Computed values

BEEF-vdW gives Ca3Y2ScPt6 (C2) a conventional cell volume of 538.0 Å³ and a number of formula units Z of 2.
DFT-PBE gives Hf2CrN3 (Fmmm) a volume of the conventional unit cell (Z = 4) of 264.6 Å³.